| Crystal | Space group | Method | Remark | Result |
|---|---|---|---|---|
| La6CoRh2Au | R3, rhombohedral | r²SCAN | - | single-crystal elastic constant C11 43.3 GPa; single-crystal elastic constant C12 23.5 GPa; single-crystal elastic constant C13 23.2 GPa; single-crystal elastic constant C33 62.4 GPa; single-crystal elastic constant C44 12.5 GPa; single-crystal elastic constant C14 0.2 GPa |
| UPt4Ag | F-43m, cubic | rVV10 | doubtful: the cells may be in different spin or electronic states, so their differences needn't come from the stated change | electronic density of states near the Fermi level (within about 0.2 eV) 1.669 states/eV per atom |